First-principles data

La4AgSn8 in Pmm2 / r2SCAN / E_f: -0.66 eV atom⁻¹
tetragonal LaAgOS in P4/nmm, #129, hole carriers / r²SCAN + SOC / maximum S²σ/τ at 300 K: 9.5 ×10¹⁰ W/(m K² s) / maximum S²σ/τ at 600 K: 22 ×10¹⁰ W/(m K² s) / maximum S²σ/τ at 900 K: 33 ×10¹⁰ W/(m K² s)
trigonal BaZnO in P3m1, #156 / r2SCAN / crystallographic density D_x: 5.78 g/cm³ / energy above the convex hull of competing phases: 120 meV per atom / cohesive energy of the solid: 3.86 eV atom⁻¹ / DOS at the Fermi level: 0.12 per eV per atom
orthorhombic CsPdAlF₆ in Pnma, #62 / r2SCAN / highest phonon frequency ω_max: 689 1/cm / ω_LO,max at Γ: 685 1/cm / phonon band center: 278 1/cm / θ_D (from mean phonon frequency): 534 K / largest phonon DOS gap: 7 1/cm / vibrational energy at 0 K: 51.7 meV per atom
monoclinic LiTlHg₂Br₆ in C2/c, #15 / r²SCAN+rVV10 / E_f: -0.79 eV atom⁻¹
hexagonal ScB₂(112̄0) covered by orthorhombic Pd₇Se₄(010) / r²SCAN+rVV10 / work of interfacial separation: 3.85 J/m^2 / shortest interfacial contact distance: 2.21 Å / Φ(Pd₇Se₄) − Φ(ScB₂): 1.39 eV
orthorhombic NbSe₅ in Cmcm, #63 / r²SCAN+DMFT at 600 K with a fixed double counting, paramagnetic / band gap of the paramagnetic state from DMFT: 0.0 eV / mass renormalisation factor within DMFT: 1.06 / γ per formula unit (DMFT): 4.0 mJ/(mol K²) / largest instantaneous local magnetic moment along one axis from DMFT: 1.66 Bohr magnetons / largest long-lived local moment along one axis in paramagnetic DMFT: 0.08 Bohr magnetons
rhombohedral ordered Ga₀.₅Al₀.₅N in R3m, #160, S replacing N (S_N) (next to 1 Al and 3 Ga), 1/16 substitution / SevenNet-0 (machine-learned potential) / substitution energy E_sub: 1.95 eV
tetragonal Sc₂CoRh in P4/mmm, #123 / r²SCAN + SOC / magneto-crystalline anisotropy energy density K_MCA: 0.82 MJ/m³ / magnetocrystalline energy: 0.33 meV per magnetic atom
orthorhombic V₂B₃ in Cmcm, #63 / r2SCAN / percent a-axis strain at 1% volumetric strain: 0.40 / Δb/b (%) per 1% ΔV/V: 0.30 / Δc/c (%) per 1% ΔV/V: 0.30
rhombohedral Tl₃AsSe₃ in R3m, #160, (112̄0) slab, thickness t = 14.7 Å / r2SCAN / E_surf: 0.24 J/m^2
orthorhombic Fe₃AlSiGe in Pmma, #51, periodic 2/2 multilayer / PBEsol / density of states within about 0.4 eV of the Fermi energy: 0.705 states/eV per atom
Rb2Na3ReO6 in C2/m / r²SCAN shifted to the HSE06 gap / direct absorption edge (α = 1 μm⁻¹): 3.84 eV / calculated offset of the absorption onset above the band gap: 0.28 eV / direct absorption edge (α = 10 μm⁻¹): 4.20 eV / direct-transition absorption coefficient α(589 nm): 0.00 per μm / η_max of an ideal 0.5 μm thick solar cell (direct transitions only): 0.3 %
tetragonal Sr₂Rh₃PtAs₄ in P4̄m2, #115 / r2SCAN / shortest Rh–As distance: 2.47 Å / shortest Pt–As distance: 2.56 Å / shortest Sr–As distance: 3.25 Å
trigonal Ba₃PdSn₂O₉ in P3̄m1, #164 / HSE06 / calculated E_g^dir: 1.76 eV / calculated E_gap with SO coupling: 1.76 eV / calculated smallest direct gap including spin–orbit coupling (SOC): 1.76 eV
orthorhombic RbNbTeO₆ in Imma, #74 / r2SCAN / C11: 248 GPa / C12: 50.5 GPa / C13: 74.8 GPa / C22: 243 GPa / C23: 72.3 GPa / C33: 228 GPa
2D heterostructure PtSTe/ZrSSe / r²SCAN+rVV10 (remark: unreliable, as it has next to no gap) / binding energy per unit area: 15.0 meV/Å² / interlayer separation: 3.60 Å / interface dipole (ID): -0.299 eV
rhombohedral Pd₆PtSi in R3̄, #148 / r2SCAN / unscreened Drude plasma energy: 3.83 eV / smallest principal Drude plasma energy ħω_p: 3.70 eV / negative of the ratio of the real to the imaginary part of the permittivity at 633 nm: 0.44 / absorptance averaged over the solar spectrum in the opaque limit: 36 % / VLT (10 nm film): 27 % / width of the energy range where the principal components of Re ε differ in sign: 0.00 eV
cubic ZrO₂(111) covered by cubic MgPd(110) / r²SCAN+rVV10 / shortest interfacial contact distance: 2.03 Å / dipole-induced potential shift at the interface: 0.351 eV
hexagonal TiGe₅ in P6₃/mmc, #194 / r2SCAN / V/N: 19.0 Å³ per atom
Ta2Ru in I4/mmm / MS0 / E_f: -0.31 eV atom⁻¹
monoclinic Ba₂LaTaO₆ in C2/m, #12 / r²SCAN+D3(BJ) / low-frequency dielectric constant: 36.2 [observed: Ba(La0.5Ta0.5)O3 (alloy): static permittivity 37 (ceramic, microwave frequency)]
rhombohedral ordered Ca₂Mg₀.₅Zn₀.₅In in R3̄m, #166 / r2SCAN / reflectivity (450 nm): 60 % / reflectivity (550 nm): 59 % / reflectivity (633 nm): 49 % / reflectivity (650 nm): 50 %
alpha-BiNbO₄, hole carriers / r²SCAN + SOC / maximum S²σ/τ at 300 K: 14 ×10¹⁰ W/(m K² s) / maximum S²σ/τ at 600 K: 30 ×10¹⁰ W/(m K² s) / maximum S²σ/τ at 900 K: 38 ×10¹⁰ W/(m K² s)